Simulation summary

1. Al7N5P2 [I-4m2]: DFT (PBEsol) conventional cell volume 357.0 Å³, number of atoms in the cell 28
2. LaYBiTe [Cm, monoclinic]: SOGGA unit cell volume 249.1 Å³, number of atoms in the cell 8
3. GeSiO4 [P-421m]: DFT (PBEsol) unit cell volume (12 atoms) 103.4 Å³
4. ZrIn$_6$ [Fm$\bar{3}$m, cubic]: DFT (PBEsol) cell volume V (28 atoms) 689.2 Å³
5. scandium orthoaluminate [C2/m, monoclinic]: MACE-MPA-0 (machine-learned potential) conventional cell volume 231.2 Å³, number of atoms in the cell 20
6. Ge4Te3Se [R3m]: DFT-LDA volume of the unit cell (hexagonal axes, 24 atoms) 589.2 Å³, volume per atom 24.55 Å³
7. K$_5$NaAu$_2$O$_2$ [I4/mmm, tetragonal]: DFT (PBE) volume of the unit cell 556.0 Å³, number of formula units Z 2, volume per atom 27.80 Å³
8. lutetium monosulfide [P6$_3$/mmc, hexagonal]: PET-MAD-S 1.6 (machine-learned potential) unit cell volume 79.56 Å³, number of atoms in the cell 4
9. In$_2$TeSe [Cm, monoclinic]: r2SCAN+D3(BJ) conventional cell volume 525.8 Å³, number of formula units Z 4
10. Cs$_3$Ag$_2$I [P4/mmm, tetragonal]: DFT (PBEsol) unit cell volume (Z = 1) 255.7 Å³
11. Mg$_4$Nb$_2$O$_9$ [P6$_3$/m, hexagonal]: r2SCAN meta-GGA conventional cell volume (30 atoms) 330.2 Å³, volume per atom 11.01 Å³
12. GeCSi$_{14}$ [Pm, monoclinic]: GFN1-xTB (tight binding) cell volume (Z = 1) 327.4 Å³